DFT results

r²SCAN+rVV10 gives Pb$_2$KCs$_2$Cl$_7$ [I4/mmm] an energy above the hull (EAH) of 73 meV atom⁻¹, an atomisation energy per atom of 3.33 eV per atom, a calculated density of 3.68 g cm⁻³ and a formation energy per atom including spin-orbit coupling of -1.790 eV per atom.

PBEsol+D3 gives a neutral In vacancy in a sheet of InSiS3 (30-atom cell, from the pure elements) an E$_f$ of 1.92 eV.

r²SCAN predicts that Sm₈CoGa₃ [P6₃mc] has an absolute value of the nuclear quadrupole coupling constant of gallium of 12.7 MHz and a highest NQR transition frequency for Ga of 7.10 MHz.

r²SCAN predicts that AuPd$_2$SrGe [P4/nmm] has an imaginary part of the dielectric constant due to interband transitions at 3 eV of 10 and an imaginary part of the dielectric constant due to interband transitions at 5 eV of 4.1.

PET-OMat-S (machine-learned potential) predicts that the (100) surface plane of orthorhombic Zn₃SSeTe [Imm2] (4.0 Å slab) has a specific surface energy of 0.21 J m⁻².

r²SCAN predicts that the 3d core orbital of ruthenium in pyrochlore Ru$_2$Lu$_2$O$_7$ (reference: ruthenium, in space group 194) has a core-level shift excluding final-state screening of 0.95 eV.

r²SCAN+rVV10 gives La2NiVO6 [R-3] (at 3 GPa) (remark: doubtful: the run may have ended in a false, metastable or unconverged electronic or spin state) a density of states within about 0.2 eV of the Fermi energy of 0.465 states/eV per atom and a spin polarization P close to the Fermi level of -100 %.

PET-OMat-S (machine-learned potential) predicts that SiGe$_7$ [Pmm2] has a formation energy of 0.01 eV per atom.

PBEsol gives AgCuTl₂Te₄ [I-4] a lowest zone-centre optic mode frequency (negative when imaginary) of 32.99 1/cm, a lattice thermal conductivity at room temperature, averaged over x, y and z of 2.838 W/m·K, a κ$_L$ (⊥ c, 300 K) of 2.846 W/m·K, a κ$_{ph}$ ∥ c at room temperature of 2.823 W/m·K and an orientation-averaged phonon thermal conductivity at room temperature for isotopically pure material of 2.850 W/m·K.

r²SCAN predicts that ZnFe$_2$Ti$_2$ [Immm] has a ρλ along the worst axis of 14.5 ×10⁻¹⁶ Ω m² and a degree of spin polarization of the current of 25 %.

r²SCAN gives Tb$_2$LaNa$_3$S$_6$ [C2/m] (remark: 4f levels left out) a calculated direct gap E$_g$^dir of 3.00 eV.

r²SCAN gives ZnPtTb$_2$ [P2$_1$/m] a formation energy of -0.91 eV per atom.

r²SCAN+D3(BJ)-ATM+SOC gives RhAgKRbH$_6$ [P3m1] a calculated bandgap energy of 2.54 eV.

r²SCAN gives KScCu2P2 [P-3m1] an unscreened plasma energy of the conduction electrons of 2.12 eV, a minimum unscreened ħω_p over polarizations of 0.21 eV, a lowest plasmon frequency of 0.71 eV, a photon-energy span of the clear window above the plasmon of 0.44 eV, a solar absorptivity of the opaque material of 62 % and a T$_{vis}$ of a 10 nm film of 32 %.

PET-OMat-S (machine-learned potential) predicts that IrPdCuGa [F-43m] (at 2.5 GPa) has a volume per atom of 13.7 Å3/atom.

r²SCAN gives Bi$_2$InAuCuAg [Pm] (2 + 2 superlattice) an avg. distance from Au to its 8 NNs of 2.911 angstrom and an avg. distance from Cu to its 8 NNs of 2.796 angstrom.

r²SCAN + spin-orbit coupling gives FeCoGe₄ [Cmmm] a Co orbital magnetic moment (spin quantization axis along b) of 0.019 Bohr magnetons.

rev-vdW-DF2 predicts that Sn$_4$Sb$_3$ [R$\bar{3}$m] has a formation energy of -0.03 eV per atom.

r²SCAN gives ZnFeHf$_2$ [P4/mmm] a real part of the dielectric constant at a wavelength of 633 nm of 5.9 and an imaginary part of the dielectric function at 633 nm of 20.

r²SCAN+rVV10 predicts that Cs2NaAlSb2 [Ibam] has a volume per atom of 36.4 Å3/atom.

r²SCAN predicts that NpNi$_2$K$_2$S$_4$ [C2/m] has a b-axis hole effective mass of 3.0 m₀, a m*$_h$,a of 3.5 m₀ and a m$_h$* (⊥ ab plane) of 28 m₀.

r²SCAN gives AlBaSiH [P3m1] a formation energy of -0.55 eV per atom.

r²SCAN+rVV10 gives AlAg$_3$Se$_3$ [P2$_1$/c] a volume per atom of 23.0 Å3/atom.

r²SCAN predicts that Cu$_3$Pt$_4$Mn$_2$ [C2/m] has a stiffness coefficient c$_{44}$ of 104 GPa, a stiffness coefficient c$_{55}$ of 61.2 GPa, a stiffness coefficient c$_{66}$ of 93.8 GPa, a stiffness coefficient c$_{15}$ of 26.5 GPa, a stiffness coefficient c$_{25}$ of 4.2 GPa and a stiffness coefficient c$_{35}$ of -22.6 GPa.

r²SCAN+rVV10 with HSE06 band edges predicts that Cl$_{Se}$ in Ga$_2$TeSe$_4$ [I4/m] (in the growth that favours it most) (remark: further charges may be stable) has a formation energy E$_f$ of the defect with charge +1 for a Fermi level at the top of the valence band of 0.04 eV and a formation energy E$_f$ of the defect with charge -1 for a Fermi level at the top of the valence band of 2.82 eV.

r²SCAN predicts that Rh$_{12}$Sc$_2$P$_7$ [P$\bar{6}$] has an imaginary part of the dielectric constant due to interband transitions at 3 eV of 15 and an imaginary part of the dielectric constant due to interband transitions at 5 eV of 9.4.

r²SCAN gives Cs4STe [R-3m] a lowest zone-centre optic mode frequency (negative when imaginary) of 29.40 1/cm.

r²SCAN gives In$_2$LaCa [P4/mmm] a real part of the dielectric constant at a wavelength of 633 nm of -7.0 and an imaginary part of the dielectric function at 633 nm of 23.

r²SCAN predicts that Ba$_2$Ge$_3$ [Imm2] has a 400–700 nm absorption cross section per volume of a sphere in water in the small-particle limit of 13 μm²/μm³ and a 700–1350 nm absorption cross section per volume of a sphere in water in the small-particle limit of 7.2 μm²/μm³.

r²SCAN with HSE06 band edges predicts that N$_{O}$ in forsterite (Mg$_2$SiO$_4$) (site 4c at 0.41 0.25 0.27) has a PL band width W(300 K) for electron capture by the 0 state of 0.78 eV.

r²SCAN gives SnMg$_2$S$_4$ [I$\bar{4}$2m] (+2.4% biaxial strain in the (100) plane) a volume per atom of 25.8 Å3/atom.

r²SCAN predicts that ZnFeZr$_2$ [P4/mmm] has a spectral position of the reflectivity minimum of 570 nm and a minimum reflectance of the dip of 47 %.